Simulation summary

compound & space group & theory & result \\
\hline
Sr2Pd3Al4Ge & P-4m2 & DFT-r2SCAN & mean Bader atomic volume of strontium 18.4 Å^3; mean Bader atomic volume of palladium 31.2 Å^3; mean Bader atomic volume of aluminum 11.2 Å^3; mean Bader atomic volume of germanium 27.5 Å^3 \\
Sr$_4$SnS$_5$ & I4, No. 79 & r2SCAN+rVV10 & mean Bader atomic volume of strontium 18.8 Å^3; mean Bader atomic volume of tin 24.6 Å^3; mean Bader atomic volume of sulfur 33.9 Å^3 \\
Pd$_2$PtAu & R3m, No. 160 & DFT-r2SCAN & mean Bader atomic volume of palladium 14.8 Å^3; mean Bader atomic volume of platinum 16.4 Å^3; mean Bader atomic volume of gold 16.6 Å^3 \\
Y$_8$Te$_4$Se$_3$S & R$\bar{3}$m, No. 166 & r2SCAN+rVV10 & mean Bader atomic volume of yttrium 16.6 Å^3; mean Bader atomic volume of tellurium 39.8 Å^3; mean Bader atomic volume of selenium 31.5 Å^3; mean Bader atomic volume of sulfur 28.3 Å^3 \\
YMgGaS$_4$ & Imma, No. 74 & DFT-r2SCAN & mean Bader atomic volume of yttrium 13.9 Å^3; mean Bader atomic volume of magnesium 5.8 Å^3; mean Bader atomic volume of gallium 13.1 Å^3; mean Bader atomic volume of sulfur 29.7 Å^3 \\
Ti$_2$MnAl$_3$ & P6$_3$/mmc, No. 194 & DFT-r2SCAN & mean Bader atomic volume of titanium 13.0 Å^3; mean Bader atomic volume of manganese 21.2 Å^3; mean Bader atomic volume of aluminum 15.5 Å^3 \\
Cs$_2$YbIBrCl$_2$ & I4mm, No. 107 & r2SCAN+rVV10 & mean Bader atomic volume of cesium 39.1 Å^3; mean Bader atomic volume of ytterbium 16.3 Å^3; mean Bader atomic volume of iodine 56.3 Å^3; mean Bader atomic volume of bromine 46.7 Å^3; mean Bader atomic volume of chlorine 31.6 Å^3 \\
CsRbZnSn & P2$_1$/m, No. 11 & DFT-r2SCAN & mean Bader atomic volume of cesium 44.2 Å^3; mean Bader atomic volume of rubidium 33.5 Å^3; mean Bader atomic volume of zinc 31.3 Å^3; mean Bader atomic volume of tin 57.4 Å^3 \\
NiRh$_4$ & Immm, No. 71 & DFT-r2SCAN & mean Bader atomic volume of nickel 10.5 Å^3; mean Bader atomic volume of rhodium 13.9 Å^3 \\
BaMg$_4$Zn$_2$ & Cmmm, No. 65 & DFT-r2SCAN & mean Bader atomic volume of barium 29.2 Å^3; mean Bader atomic volume of magnesium 17.4 Å^3; mean Bader atomic volume of zinc 38.3 Å^3 \\
LaZr4S8 & R-3m & DFT-r2SCAN & mean Bader atomic volume of lanthanum 21.9 Å^3; mean Bader atomic volume of zirconium 12.9 Å^3; mean Bader atomic volume of sulfur 29.8 Å^3 \\
Ru$_2$FeSi & P4/mmm, No. 123 & DFT-r2SCAN & mean Bader atomic volume of ruthenium 15.6 Å^3; mean Bader atomic volume of iron 10.1 Å^3; mean Bader atomic volume of silicon 9.6 Å^3 \\
BaLa$_8$Co$_4$ & I4/m, No. 87 & DFT-r2SCAN & mean Bader atomic volume of barium 44.5 Å^3; mean Bader atomic volume of lanthanum 33.0 Å^3; mean Bader atomic volume of cobalt 26.6 Å^3 \\
CrSnSe$_2$ & P2$_1$/m, No. 11 & r2SCAN+rVV10 & mean Bader atomic volume of chromium 10.1 Å^3; mean Bader atomic volume of tin 30.7 Å^3; mean Bader atomic volume of selenium 26.2 Å^3 \\
copper(I) hexafluoroarsenate & Fm$\bar{3}$m, No. 225 & DFT-r2SCAN & mean Bader atomic volume of copper 10.9 Å^3; mean Bader atomic volume of arsenic 5.7 Å^3; mean Bader atomic volume of fluorine 15.0 Å^3 \\
Fe$_4$Co$_3$ & R$\bar{3}$m, No. 166 & DFT-r2SCAN & mean Bader atomic volume of iron 11.1 Å^3; mean Bader atomic volume of cobalt 11.8 Å^3 \\
Pt$_2$Cu$_3$ & C2/m, No. 12 & DFT-r2SCAN & mean Bader atomic volume of platinum 17.1 Å^3; mean Bader atomic volume of copper 10.6 Å^3 \\
LaNiRhGaAs & P4/nmm, No. 129 & DFT-r2SCAN & mean Bader atomic volume of lanthanum 20.7 Å^3; mean Bader atomic volume of nickel 13.2 Å^3; mean Bader atomic volume of rhodium 21.2 Å^3; mean Bader atomic volume of gallium 15.0 Å^3; mean Bader atomic volume of arsenic 19.5 Å^3 \\
RbLiSb$_2$Cl$_8$ & P$\bar{1}$, No. 2 & r2SCAN+rVV10 & mean Bader atomic volume of rubidium 27.8 Å^3; mean Bader atomic volume of lithium 4.0 Å^3; mean Bader atomic volume of antimony 22.9 Å^3; mean Bader atomic volume of chlorine 32.4 Å^3 \\
K$_2$Pu$_2$ZrSe$_6$ & C2/m, No. 12 & r2SCAN+rVV10 & mean Bader atomic volume of potassium 22.1 Å^3; mean Bader atomic volume of plutonium 21.5 Å^3; mean Bader atomic volume of zirconium 13.7 Å^3; mean Bader atomic volume of selenium 38.3 Å^3 \\
Ca$_2$TiO$_4$ & P2$_1$/c, No. 14 & DFT-r2SCAN & mean Bader atomic volume of calcium 12.0 Å^3; mean Bader atomic volume of titanium 8.2 Å^3; mean Bader atomic volume of oxygen 15.6 Å^3 \\
YScRh$_2$ & P4/mmm, No. 123 & DFT-r2SCAN & mean Bader atomic volume of yttrium 13.7 Å^3; mean Bader atomic volume of scandium 10.8 Å^3; mean Bader atomic volume of rhodium 24.2 Å^3 \\
Cs2Lu2Sb2S & I4/mmm & r2SCAN+rVV10 & mean Bader atomic volume of cesium 42.1 Å^3; mean Bader atomic volume of lutetium 16.3 Å^3; mean Bader atomic volume of antimony 53.1 Å^3; mean Bader atomic volume of sulfur 26.3 Å^3 \\
SrSiO3 & Pm-3m & DFT-r2SCAN & mean Bader atomic volume of strontium 13.2 Å^3; mean Bader atomic volume of silicon 2.7 Å^3; mean Bader atomic volume of oxygen 11.0 Å^3 \\
PtAg$_6$Au & P4/mmm, No. 123 & DFT-r2SCAN & mean Bader atomic volume of platinum 19.6 Å^3; mean Bader atomic volume of silver 16.0 Å^3; mean Bader atomic volume of gold 19.7 Å^3 \\
MnTa4Se8 & P63/mmc & DFT-r2SCAN & mean Bader atomic volume of manganese 12.0 Å^3; mean Bader atomic volume of tantalum 14.4 Å^3; mean Bader atomic volume of selenium 25.9 Å^3 \\
Ce$_2$Zn$_{17}$ & P6$_3$/mmc, No. 194 & DFT-r2SCAN & mean Bader atomic volume of cerium 21.3 Å^3; mean Bader atomic volume of zinc 15.3 Å^3 \\
Sr3Ga4 & Immm & DFT-r2SCAN & mean Bader atomic volume of strontium 22.6 Å^3; mean Bader atomic volume of gallium 33.5 Å^3 \\
RuHBr4 & C2/c & r2SCAN+rVV10 & mean Bader atomic volume of ruthenium 14.8 Å^3; mean Bader atomic volume of hydrogen 3.9 Å^3; mean Bader atomic volume of bromine 32.1 Å^3 \\
La12Co6Sn & Im-3 & DFT-r2SCAN & mean Bader atomic volume of lanthanum 28.2 Å^3; mean Bader atomic volume of cobalt 22.6 Å^3; mean Bader atomic volume of tin 48.3 Å^3 \\
PtCu$_2$Zn$_6$ & P$\bar{3}$m1, No. 164 & DFT-r2SCAN & mean Bader atomic volume of platinum 19.5 Å^3; mean Bader atomic volume of copper 12.6 Å^3; mean Bader atomic volume of zinc 12.6 Å^3 \\
C$_{16}$H$_{14}$N$_2$O$_4$Zn & P$\bar{1}$, No. 2 & r2SCAN+rVV10 & mean Bader atomic volume of nitrogen 13.6 Å^3; mean Bader atomic volume of hydrogen 6.2 Å^3; mean Bader atomic volume of zinc 9.7 Å^3; mean Bader atomic volume of carbon 9.9 Å^3; mean Bader atomic volume of oxygen 17.1 Å^3 \\